DFT results

tetragonal Al1 Pd2 Sc1 (114) surface [#139], slab: large by RPBE → energy of adsorption of OH (GGA-RPBE) -1.24 eV
hexagonal P1 Sb1 Zr2 (11-20) surface [#194], slab: large by RPBE → energy of adsorption of OH (GGA-RPBE) -1.943 eV
In3Te2 [P-3m1], (0001) surface, slab: large by RPBE → energy of adsorption of OH (GGA-RPBE) -0.14 eV